crystal, symmetry, method, cell volume (28 atoms) [Å³], volume per atom [Å³]
Hf₄CN₂, F222, PET-OMat-S (machine-learned potential), 379.8, 13.57